First-principles data

compound  symmetry  theory  result
Cd1 In2 S2 Se2  No. 5  r2SCAN meta-GGA  unit cell volume 388.9 Å³; number of atoms in the cell 14
CaC2  I4/mmm  PET-MAD-S 1.6 (machine-learned potential)  unit cell volume (Z = 2) 97.26 Å³; volume per atom 16.21 Å³
BiO(IO3)  Pca21  r2SCAN meta-GGA  unit cell volume 361.7 Å³; number of atoms in the cell 24
Cu1 Mg1 Te2  No. 122  GGA-PBE  unit cell volume (16 atoms) 480.2 Å³
NaCl-type hafnium carbide  -  DFT-LDA  unit cell volume (8 atoms) 95.93 Å³
Fe1 Pd2 Ti1  No. 139  DFT-LDA  unit cell volume 107.3 Å³; number of atoms in the cell 8; volume per atom 13.41 Å³
Al3 Co1 Ir1 Ni1 Zr3  No. 174  r2SCAN meta-GGA  unit cell volume 145.9 Å³; number of atoms in the cell 9
Cu8 Li3 Y1  No. 160  r2SCAN meta-GGA  unit cell volume (hexagonal axes, Z = 3) 508.7 Å³
Ga2 Mo4 O9  No. 165  r2SCAN+U  unit cell volume 335.7 Å³; number of atoms in the cell 30
Sn1 Zr2  No. 194  r2SCAN meta-GGA  unit cell volume 132.5 Å³; number of formula units Z 2; volume per atom 22.08 Å³
Mg3 Pt1 Se2 Te2  No. 47  MS2  unit cell volume (8 atoms) 179.0 Å³
Ba6SnSbN2  P-6m2  r2SCAN meta-GGA  unit cell volume (Z = 1) 338.4 Å³
Cu2ZrP2  P-3m1  WC  unit cell volume (Z = 1) 76.04 Å³; volume per atom 15.21 Å³
Ir1 Ru3  No. 187  PET-OMat-S (machine-learned potential)  unit cell volume (4 atoms) 55.78 Å³; volume per atom 13.95 Å³
sodium hexafluoroantimonate (NaSbF₆)  No. 225  PET-OMAD-S (machine-learned potential)  unit cell volume (32 atoms) 601.2 Å³; volume per atom 18.79 Å³
LuC₃O₆H₃  No. 160  GGA-PBEsol  unit cell volume (hexagonal axes) 351.9 Å³; number of atoms in the cell 39; volume per atom 9.022 Å³
Au3O  P-31m  r2SCAN meta-GGA  unit cell volume (8 atoms) 126.0 Å³
Ag4 Ga1 In1 Zn2  No. 65  rMS-RPBEl  unit cell volume 272.8 Å³; number of atoms in the cell 16; volume per atom 17.05 Å³
Au1 O4 Sb1  No. 15  r2SCAN meta-GGA  unit cell volume 395.9 Å³; number of atoms in the cell 24
F6 Li1 Na1 Pb2  No. 146  r2SCAN meta-GGA  unit cell volume (hexagonal axes) 422.1 Å³; number of atoms in the cell 30
Ca1 F1 H1 O1  No. 31  HSE06 hybrid DFT  unit cell volume 98.40 Å³; number of atoms in the cell 8
Ge1 Pd1 Te4  No. 10  r2SCAN+rVV10  unit cell volume 153.2 Å³; number of formula units Z 1; volume per atom 25.53 Å³
Os2 Sc1 Zr1  No. 123  r2SCAN meta-GGA  unit cell volume (4 atoms) 67.88 Å³; volume per atom 16.97 Å³
As1 C2 Sn1 Ta4  No. 187  r2SCAN meta-GGA  unit cell volume 119.8 Å³; number of atoms in the cell 8